First-principles data

Crystal, Space group, Case, Method, Result
Zr3Ir2PdZnGa2, Amm2, -, DFT (r2SCAN), total DOS at the Fermi energy calculated with SOC 0.47 per eV per atom
triclinic C10H6CrO5, "P-1, #2", -, r2SCAN+rVV10, CBM effective mass 18.00 m_e
rhombohedral In5AsSb4, "R3m, #160", -, mTASK, calculated band gap 0.00 eV
RhPb2 contact to β-Ga2O3(100), -, -, DFT (r2SCAN), energy per unit interface area 0.98 J/m2
trigonal Fe2AgKCl8, "P-3m1, #164", -, r2SCAN+U+rVV10, principal component of the electric field gradient at the iron site -1.86 ×10²¹ V/m²; asymmetry parameter of the electric field gradient at Fe 0.01
rhombohedral ZnAgSrBa, "R3m, #160", -, SevenNet-l3i5 (machine-learned potential), wavenumber of the lowest-lying optical phonon at the Brillouin zone centre (negative if imaginary) 47.46 cm⁻¹
Fe6Ga5, C2/m, (010) surface, DFT (r2SCAN), specific surface energy 1.72 J/m2
rhombohedral Pd2MgBa, "R-3m, #166", -, r2SCAN+rVV10+SOC, volume 24.6 Å³/atom